Simulation summary

| Crystal | Symmetry | Theory | Theoretical band gap [eV] |
|---|---|---|---|
| BaSrMgB$_{2}$O$_{6}$ | Cm, #8 | HISS | 7.43 |